FeTa2B2 (Cmmm, #65); r²SCAN; energy above hull: 43 meV/atom; cohesive energy: 7.27 eV/atom; states at Fermi level: 0.20 per eV per atom; unenhanced Sommerfeld coefficient: 2.40 mJ/(mol K²); density: 12.88 g/cm³; formation energy with spin-orbit coupling: -0.674 eV/atom
Zn3TiZr2, film, in (101) orientation,, ~12 Å thick ({310} of the parent cubic lattice); PBEsol+DMFT; electronic heat capacity coefficient γ: 16.380 mJ/(mol K²)
Ag2RhCoTe8 (C2/m, #12); PBEsol+DMFT; electronic heat capacity coefficient γ: 11.84 mJ/(mol K²)
U2As (P2_1/m, #11); r²SCAN; energy above hull: 135 meV/atom; cohesive energy: 5.27 eV/atom; states at Fermi level: 1.04 per eV per atom; unenhanced Sommerfeld coefficient: 7.38 mJ/(mol K²); density: 13.93 g/cm³; formation energy with spin-orbit coupling: -0.640 eV/atom
MnTa2O6 (Pbcn); r2SCAN+U; vibrational entropy (50 K): 10.8 J/(mol K); vibrational entropy (100 K): 43.2 J/(mol K); vibrational entropy (200 K): 114.3 J/(mol K); vibrational entropy (298 K): 174.6 J/(mol K); vibrational entropy (600 K): 308.7 J/(mol K); vibrational entropy (1000 K): 416.7 J/(mol K)
AuSe2 (P2/c); PET-MAD corrected by optB86b-vdW, by thermodynamic integration; melting point: 630 K; heat of fusion by a potential corrected by DFT: 41.1 kJ/mol; change of volume on melting by a potential corrected by DFT: 7.4 %
ScMn2Na3Se6 (C2/m, #12); r²SCAN; energy above hull: 20 meV/atom; cohesive energy: 3.67 eV/atom; states at Fermi level: 0.38 per eV per atom; unenhanced Sommerfeld coefficient: 10.7 mJ/(mol K²); density: 4.40 g/cm³
Al3Mn (P4_2/mnm, #136); r²SCAN; energy above hull: 90 meV/atom; cohesive energy: 3.63 eV/atom; states at Fermi level: 0.10 per eV per atom; unenhanced Sommerfeld coefficient: 0.92 mJ/(mol K²); density: 3.47 g/cm³; vs experimental value: Al3Mn (phase not stated): density 3.896 g/cm³ (X-ray)